Computed values

Crystal  Space group  Case  Theory  CBM effective mass [m₀]
B2Cl8KNa  R-3  -  r2SCAN+rVV10  1.40
Mn2Nb3O12V  Pc  -  r2SCAN+U  9.80
Ba2ZnO3  Immm  +1% uniaxial strain along [100]  MGGAC  0.63
CsGeORbSe2  P-1  -  r2SCAN+rVV10  0.41